Simulation summary

At the r²SCAN+rVV10+SOC level, Sn4Ta4TeSe3 [I4mm] shows a unit cell volume (24 atoms) of 556.2 Å³. According to r²SCAN, Sc2Nb2C3 [R-3m] has a volume of the conventional unit cell (hexagonal axes) of 285.0 Å³ and a number of atoms in the cell of 21. According to GGA-PBEsol, Y2C (diyttrium carbide) [R-3m] has a volume of the conventional unit cell (hexagonal axes) of 200.8 Å³ and a number of atoms in the cell of 9. According to SevenNet-0+D3(BJ) (machine-learned potential), Sn2GeSe6 [P-31m] has a unit cell volume of 227.9 Å³, a number of formula units Z of 1 and a volume per atom of 25.32 Å³. According to GGA-PBEsol, ordered Al0.5In0.5Sc [Pmmm] has a volume of the unit cell of 80.88 Å³ and a number of atoms in the cell of 4. At the GGA-PBEsol level, AcCuOSe [P4/nmm] shows a cell volume V of 149.6 Å³ and a number of formula units Z of 2. According to GGA-PBEsol, Zr2TiCu2In3 [Amm2] has a cell volume V (Z = 2) of 293.4 Å³. At the r²SCAN+rVV10 level, NiSn2Te3 [P63/mmc] shows a unit-cell volume (Z = 2) of 357.4 Å³ and a volume per atom of 29.78 Å³.